Calculated properties

PBEsol run on TiMoRu2 (space group Cmcm) finished: unit-cell volume = 228.6 Å³, number of atoms in the cell = 16
PET-MAD-S 1.6 (machine-learned potential) run on hcp rhodium metal (space group No. 194) finished: unit-cell volume (2 atoms) = 27.68 Å³
r2SCAN+rVV10 run on LuBiCl6 (space group No. 148) finished: unit-cell volume (hexagonal axes) = 651.4 Å³, number of atoms in the cell = 24, volume per atom = 27.14 Å³
MS2 run on AgAl5Te8 (space group No. 216) finished: unit-cell volume (Z = 4) = 1545 Å³
HSE06 run on NaBaLaI6 (space group P3) finished: unit-cell volume (Z = 1) = 348.6 Å³
PBEsol run on CsRbLi3I5 (space group No. 8) finished: unit-cell volume = 724.0 Å³, number of formula units Z = 2
r2SCAN+U run on Li2AgUCl8 (space group P-1) finished: unit-cell volume (12 atoms) = 333.6 Å³, volume per atom = 27.80 Å³
r2SCAN run on Zr9Si7O32 (space group No. 121) finished: unit-cell volume = 1080 Å³, number of atoms in the cell = 96
r2SCAN run on InSbO4 (indium antimonate) (space group No. 109) finished: unit-cell volume = 294.5 Å³, number of atoms in the cell = 24, volume per atom = 12.27 Å³
r2SCAN run on orthorhombic holmium nickelate finished: unit-cell volume = 207.2 Å³, number of atoms in the cell = 20
WC run on Pb3Zr2TiO9 (space group No. 6) finished: unit-cell volume = 208.3 Å³, number of atoms in the cell = 15, volume per atom = 13.89 Å³
r2SCAN+rVV10 run on KCaBr3 (potassium calcium bromide) (space group No. 62) finished: unit-cell volume (20 atoms) = 648.6 Å³, volume per atom = 32.43 Å³
SevenNet-l3i5 (machine-learned potential) run on CaNi3Al2 (space group P6/mmm) finished: unit-cell volume (Z = 1) = 90.95 Å³
BEEF-vdW run on SrAgAuSnS4 (space group C2) finished: unit-cell volume (16 atoms) = 425.7 Å³
r2SCAN run on Ag7(SeO4)4 (space group Pm) finished: unit-cell volume = 394.2 Å³, number of atoms in the cell = 27
r2SCANh run on BaCaTaN3 (space group No. 9) finished: unit-cell volume (24 atoms) = 450.7 Å³, volume per atom = 18.78 Å³
r2SCAN run on V2PtC (space group R3m) finished: unit-cell volume (hexagonal axes, 12 atoms) = 140.4 Å³
r2SCAN run on AlV2O4 (space group R3m) finished: unit-cell volume (hexagonal axes, 42 atoms) = 422.1 Å³, volume per atom = 10.05 Å³
PBEsol run on ordered CuIn0.5Al0.5O2 (space group No. 164) finished: unit-cell volume = 93.43 Å³, number of atoms in the cell = 8
AM05 run on ZrRu2 (space group P63/mmc) finished: unit-cell volume (12 atoms) = 192.5 Å³
vdW-DF3-opt1 run on Ba5As2OTe (space group P4/mmm) finished: unit-cell volume (9 atoms) = 314.0 Å³
r2SCAN run on LiNpAsO (space group P4/nmm) finished: unit-cell volume = 133.0 Å³, number of formula units Z = 2
BLYP run on MgZn (space group No. 51) finished: unit-cell volume = 71.83 Å³, number of formula units Z = 2
r2SCAN run on FrLiCuPo2 (space group No. 119) finished: unit-cell volume = 329.3 Å³, number of formula units Z = 2, volume per atom = 32.93 Å³
PBEsol run on PbTe3 (space group No. 123) finished: unit-cell volume = 129.5 Å³, number of formula units Z = 1
r2SCAN run on K3SbO4 (space group P2/c) finished: unit-cell volume (Z = 2) = 259.0 Å³, volume per atom = 16.19 Å³
r2SCAN+D3(BJ) run on C16H28N2O2Zn (space group C2) finished: unit-cell volume = 1664 Å³, number of atoms in the cell = 196, volume per atom = 8.489 Å³
SevenNet-l3i5 (machine-learned potential) run on Sr2MgIrO6 (space group Fm-3m) (remark: not the ground state) finished: unit-cell volume = 506.3 Å³, number of atoms in the cell = 40
PBEsol run on SrCu2Sb2 (space group P4/nmm) finished: unit-cell volume (10 atoms) = 217.4 Å³, volume per atom = 21.74 Å³
r2SCAN run on InSc2N3 (space group No. 164) finished: unit-cell volume = 71.23 Å³, number of atoms in the cell = 6
rigid-ion Morse (force field) run on anatase-type tin dioxide finished: unit-cell volume (Z = 4) = 158.7 Å³
r2SCAN run on Sc7In3 (space group Immm) finished: unit-cell volume = 463.8 Å³, number of formula units Z = 2